Computed values

| compound | symmetry | theory | remark | enthalpy of formation [eV/atom] |
|---|---|---|---|---|
| platinum diboride | Pmmn | PET-MAD-S 1.6 (machine-learned potential) | - | 0.17 |
| PtMg2Ba | Cmcm | r2SCAN | - | -0.62 |
| TaHf2C | P63/mmc | r2SCAN | - | -0.47 |
| TaNi2TeSe2 | P21/m | r²SCAN+rVV10 | - | -0.54 |
| Ag2HgBr4 | Cmmm | r²SCAN+rVV10 | - | -0.47 |
| Ni3Ru7 | C2/m | SevenNet-l3i5 (machine-learned potential) | - | 0.14 |
| Mo15Nb | Pm-3m | r2SCAN | - | -0.03 |
| In3Se4 | R-3m | r²SCAN+rVV10 | - | -0.66 |
| TiHfGeSi3 | C2 | r2SCAN | - | -0.44 |
| Nb5Ba6S17 | P1 | r2SCAN | - | -1.73 |
| Cd2Cu4MnMg | P4/mmm | vdW-DF2 | - | 0.07 |
| SnInBa | P-6m2 | r2SCAN | - | -0.65 |
| TiMnNaS4 | P2/m | r2SCAN | - | -1.28 |
| Al5Pt4Mn | P4/mmm | MACE-MPA-0 (machine-learned potential) | - | -0.83 |
| SnBa | Cmcm | TPSS | doubtful: it includes the strain energy of another functional's geometry | -0.79 |
| TiSi3C4 | Pmm2 | PBEsol | - | -0.14 |